Calculated properties

Cu2CdSiSe2S2 (C2) by AMSET without the carriers' screening of phonons (r2SCAN's bands fitted to HSE06's, with spin-orbit coupling) → share of polar phonons in the pure crystal's scattering of holes at 600 K 96 %, ratio of the best axis's peak power factor with holes at 600 K by AMSET to the worst axis's at that doping 1.5, peak power factor with holes at 600 K by AMSET along the best axis 26.1 μW/(cm K²), conductivity with 10¹⁹ holes per cm³ at 600 K by AMSET 17 S/cm, mobility with 10¹⁹ holes per cm³ at 600 K by AMSET 10 cm²/(V s)
ottemannite Sn2S3 (Pnma) by AMSET without the carriers' screening of phonons (r2SCAN's bands fitted to HSE06's, with spin-orbit coupling) → share of polar phonons in the pure crystal's scattering of holes at 600 K 90 %, ratio of the best axis's peak power factor with holes at 600 K by AMSET to the worst axis's at that doping 11.1, peak power factor with holes at 600 K by AMSET along the best axis 9.5 μW/(cm K²), conductivity with 10¹⁹ holes per cm³ at 600 K by AMSET 11 S/cm, mobility with 10¹⁹ holes per cm³ at 600 K by AMSET 7 cm²/(V s)